compound & symmetry & functional & result \\
\hline
Au6Ni & #12 & r2SCAN & partial DOS of Ni 3d states at EF per eV and Ni atom 1.48; partial DOS of Au 5d states at EF per eV and Au atom 0.094 \\
Zr2Si(1 1 1) surface & #140 & r2SCAN & E_vac − EF 3.7 eV \\
Ba0.5Ca0.5Sn0.5Ti0.5O3–La0.5Y0.5ScO3 heterointerface on a (001) SrHf0.25Ti0.75O3 substrate & - & a dielectric-dependent hybrid + SOC & valence band discontinuity ΔEv (positive if higher in Ba0.5Ca0.5Sn0.5Ti0.5O3) -0.485 eV; calculated bandgap of Ba0.5Ca0.5Sn0.5Ti0.5O3 5.040 eV; calculated bandgap of La0.5Y0.5ScO3 6.351 eV \\
In4CdI6 & #128 & r2SCAN+rVV10 & rms vibrational amplitude of cadmium along a single axis at T = 0 K 0.050 Å; rms vibrational amplitude of indium along a single axis at T = 0 K 0.062 Å; rms vibrational amplitude of iodine along a single axis at T = 0 K 0.048 Å \\
InLiAs & #164 & PET-OMat-S (machine-learned potential) & frequency of the lowest Γ-point optical mode (negative values denote imaginary frequencies) 46.22 cm^-1 \\
BiFeLa3 & #160 & r2SCAN+rVV10 & magnetic moment per atom 0.0 μB per atom \\
GaRh2Mg & #123 & r2SCAN & real permittivity ε′ at 633 nm -0.74; imaginary part of the relative permittivity at 633 nm 16 \\
Hf3Au2Al & Fd-3m & r2SCAN & EFG Vzz (Al) 0.40 ×10²¹ V/m²; ηQ(Al) 0.00 \\
CoBaAtO6 & #149 & r2SCAN+U & abs(CQ) for Co 15.9 MHz; maximum cobalt nuclear quadrupole resonance (NQR) frequency 3.40 MHz; EFG Vzz (At) 10.6 ×10²¹ V/m²; ηQ(At) 0.00; EFG Vzz (O) 12.6 ×10²¹ V/m²; ηQ(O) 0.82 \\
In2Mg15La2 & #166 & r2SCAN & La 5d electron count per atom (filled states) 3.0; mean energy of the filled lanthanum 5d states measured from the Fermi level -1.41 eV; La 4f electron count per atom (filled states) 0.1; mean energy of the filled lanthanum 4f states measured from the Fermi level -0.90 eV; In 5s electron count per atom (filled states) 1.5; mean energy of the filled indium 5s states measured from the Fermi level -5.69 eV \\
GaIr2Y2 & #71 & r2SCAN & EFG Vzz (Y) -7.29 ×10²¹ V/m²; ηQ(Y) 0.36; EFG Vzz (Ga) 13.7 ×10²¹ V/m²; ηQ(Ga) 0.56; abs(CQ) for Ga 56.5 MHz; maximum gallium nuclear quadrupole resonance (NQR) frequency 29.7 MHz \\
TiGeO4 & Cmmm & r2SCAN shifted to the HSE06 gap & refractive index n along [100] at λ = 589 nm 2.22; b-axis refractive index at 589 nm 2.21; refractive index along the c axis at 589 nm 2.38 \\